DFT results

## Ga2Ti [Cmmm, No. 65], [010] axis strained uniaxially by -2.4%
r2SCAN results
longest distance from Ti to its first shell of neighbours: 3.005 Å
mean transverse strain: 0.620 %